Computed values

| Compound | Space group | Functional | Ferroelectric switching barrier (upper bound) [meV atom⁻¹] | Upper limit on the depth of the polar energy well [meV atom⁻¹] | Ideal polarisation reversal field (upper limit) [MV/cm] | Total-energy difference E(nonpolar reference) − E(polar) [meV atom⁻¹] |
|---|---|---|---|---|---|---|
| TeOF$_{2}$ | P2$_{1}$ | DFT-r2SCAN | 52.5 | 17.3 | 129 | 52.5 |